| formula | space group | system | functional | frequency below which heat is carried (50%) [cm-1] | frequency below which heat is carried (90%) [cm-1] |
|---|---|---|---|---|---|
| Ba$_2$CePtO$_6$ | Fm$\bar{3}$m | temperature: 600 K | DFT-r2SCAN | 76 | 276 |
| Cr$_3$O$_4$ (chromium(II,III) oxide) | I4$_1$/amd | temperature: 600 K | r²SCAN+U | 66 | 240 |
| Ba5Ru2O9Cl2 | P63/mmc | at 300 K | DFT-r2SCAN | 44 | 340 |
| Y$_3$Cu$_3$Sb$_4$ | I$\bar{4}$3d | temperature: 300 K | DFT-r2SCAN | 48 | 135 |
| Sr$_2$MnMoO$_6$ | P2$_1$/c | temperature: 300 K | r²SCAN+U | 55 | 208 |
| YZnAsO | R$\bar{3}$m | temperature: 300 K | DFT-r2SCAN | 53 | 123 |
| ZrRuI$_6$ | P31m | temperature: 300 K | r²SCAN+rVV10 | 31 | 72 |
| Sr$_5$Ag$_2$O$_8$ | I4/mmm | temperature: 600 K | DFT-r2SCAN | 56 | 386 |
| MgZn$_2$S$_3$ | Imm2 | temperature: 600 K | DFT-r2SCAN | 46 | 109 |
| Ag$_2$MgSnTe$_4$ | I$\bar{4}$ | temperature: 300 K | r²SCAN+rVV10 | 16 | 54 |
| KYO$_2$ | R$\bar{3}$m | temperature: 300 K | DFT-r2SCAN | 98 | 215 |
| CaCrP$_2$O$_7$ | P$\bar{1}$ | temperature: 600 K | r²SCAN+U | 85 | 520 |
| YNbN$_2$ | P6$_3$/mmc | temperature: 300 K | DFT-r2SCAN | 169 | 215 |
| MnIn$_2$Se$_3$S | P1 | temperature: 600 K | r²SCAN+rVV10 | 31 | 56 |
| Cu$_3$NbTe$_2$S$_2$ | Cmm2 | temperature: 300 K | DFT-r2SCAN | 41 | 63 |
| TeO$_3$ (tellurium trioxide) | P6$_3$22 | temperature: 600 K | DFT-r2SCAN | 99 | 204 |